Task: estimate the r2SCAN+rVV10 result for β-InSe [P63/mmc].
Answer: shortest In–Se distance 2.64 Å

Task: estimate the r2SCAN+rVV10 result for the rhombohedral Bi4Se3 (0001)/stannite-type Cu2CdSnTe4 (101) interface (remark: this method failed a lab check: work of separation).
Answer: ideal work of separation (W_sep) 0.426 J m⁻²

Task: estimate the PBEsol+DMFT result for V3C2 (vanadium carbide) [R-3c, #167].
Answer: largest local d moment surviving at long times in the paramagnet 0.154 μ_B and max. d-shell μ_inst 1.776 μ_B

Task: estimate the HSE result for the Ti-Cr-Mo compound TiCrMo [Imma, #74].
Answer: minimum optical phonon frequency ω_min at the Γ point (imaginary modes negative) 176.4 1/cm

Q: What does r2SCAN with HSE06 band edges give for a La vacancy defect (Vac_La) in LaInS3 (lanthanum indium sulfide) [Pnma, #62] (in the growth that favours it most) (remark: further charges may be stable)?
A: The defect formation energy ΔHD,q (q = +1, EF = EV) is 1.30 eV, the defect formation energy ΔHD,q (q = -1, EF = EV) is 1.82 eV and the defect formation energy ΔHD,q (q = -3, EF = EV) is 3.90 eV.

Q: What does r2SCAN+rVV10 with HSE06 band edges give for cubic BaTe (100) on a monoclinic Zn3Mo2O9 (10-2) substrate?
A: The valence band step from Zn3Mo2O9 to BaTe is 2.42 eV and the conduction band step from Zn3Mo2O9 to BaTe is 0.06 eV.

Task: estimate the r²SCAN result for Sc4Au5In [P4/mmm].
Answer: real part ε1 of the complex permittivity for 633 nm light -4.7 and imaginary part of the dielectric constant at a wavelength of 633 nm 12

Task: estimate the GGA-PBEsol result for NpPd2Si2 (neptunium palladium silicide) [I4/mmm, #139] (+2.4% biaxial strain in the (110) plane) (remark: not the ground state; doubtful: the result may have an error that comes from the set-up or the analysis).
Answer: maximum local spin moment 3.421 μ_B

Q: What does r²SCAN give for Sr2Pd6ZnB (strontium palladium zinc boride) [R-3m, #166]?
A: The reflectance (λ = 450 nm) is 51 %, the reflectance (λ = 550 nm) is 56 %, the reflectance (λ = 633 nm) is 56 % and the reflectance (λ = 650 nm) is 56 %.

Task: estimate the r²SCAN result for La2Ir3ZnGe4 (lanthanum iridium zinc germanide) [P-4m2, #115].
Answer: ε2 at 3 eV excluding the intraband (Drude) term 9.9 and ε2 at 5 eV excluding the intraband (Drude) term 9.5

Task: estimate the r2SCAN+rVV10 result for the hexagonal Ti2InN (0001)/tetragonal AgInSe2 (103) interface (remark: this method failed a lab check: work of separation).
Answer: ideal work of separation (W_sep) 3.04 J m⁻²

Q: What does r2SCAN+rVV10 with HSE06 band edges give for WS2 on Mo0.25W0.75Se2?
A: The conduction band step from Mo0.25W0.75Se2 to WS2 is -0.191 eV.

Q: What does r²SCAN give for NaSrHfSbO6 [F-43m]?
A: The ε∞ (r2SCAN) is 3.73.

Task: estimate the r2SCAN+rVV10 result for the (112) surface plane of Pa-Au-Zn compound Pa3Au4Zn2 [C2/m, #12].
Answer: E_vac − EF 3.76 eV

Task: estimate the r²SCAN result for AuSc4N3 [P63/mmc].
Answer: average QTAIM atomic volume of Au 27.4 Å³, average QTAIM atomic volume of Sc 9.5 Å³ and average QTAIM atomic volume of N 14.4 Å³

Task: estimate the r²SCAN result for ruthenium-99 Mössbauer spectra of Y-Mg-Ru compound YMgRu [P-62m, #189].
Answer: average Mössbauer isomer shift (IS) referenced to ruthenium metal -0.01 mm/s

Q: What does MS-B86bl give for the (11-20) surface plane of ZrTiNb2N4 (zirconium titanium niobium nitride) [P3m1, #156] (7.5 Å film)?
A: The density of states within about 0.2 eV of the Fermi energy is 0.567 states/eV per atom.

Task: estimate the r²SCAN result for SrBi2SnO6 (strontium bismuth tin oxide) [R3, #146].
Answer: electron–LO-phonon coupling constant αe 3.30, binding energy of the electron polaron 180 meV, polaron mass for electrons 3.0 mₑ and mean longitudinal optical phonon energy 52 meV

Q: What does r2SCAN+rVV10 shifted to the HSE06 gap give for CsLaIn2Br6 (cesium lanthanum indium bromide) [R3, #146]?
A: The RI (long-wavelength limit) is 1.94, the ion-clamped dielectric constant is 3.75, the n at 589 nm is 2.01, the Δn(λ → ∞) is 0.024, the Δn(589 nm) is 0.029 and the νd is 17.

Task: estimate the HSE result for TaNb3BC3 [Cm, #8].
Answer: theoretical Eg 0.00 eV

Q: What does HSE give for interstitial N in amorphous GeO2 (mean over sites, Fermi level at the valence band's top, against N2 molecules) (remark: this method failed its lab check; a learned potential made the glass)?
A: The ΔHf of the defect, charge state +1 is 1.05 eV, the ΔHf of the defect, charge state 0 is 3.44 eV, the ΔHf of the defect, charge state -1 is 7.32 eV and the ΔHf of the defect, charge state -2 is 12.76 eV.

Task: estimate the r2SCAN+rVV10 result for rock-salt YTe.
Answer: average QTAIM atomic volume of Y 17.3 Å³ and average QTAIM atomic volume of Te 40.5 Å³

Q: What does r2SCAN+rVV10 with HSE06 band edges give for a Zn-on-Se antisite (Zn_Se) in MgZnSe2 (magnesium zinc selenide) [Pmc2_1, #26] (site 2b at 0.5 0.34 0.87) (remark: further charges may be stable)?
A: The zero-phonon line for electron capture in charge state +2 is 1.61 eV, the reorganisation energy λ for electron capture by a centre of charge +2 is 0.70 eV, the average phonon energy for electron capture in charge state +2 is 17 meV, the lower-bound estimate of the Huang–Rhys parameter S for electron trapping in charge state +2 is 41.2, the classical NMP barrier (e⁻ capture, initial charge state +2) is 0.30 eV and the PL peak position for radiative electron capture by the +2 charge state is 0.91 eV.

Task: estimate the HSE result for Nb3Se (niobium selenide) [Pm-3n, #223].
Answer: theoretical Eg 0.00 eV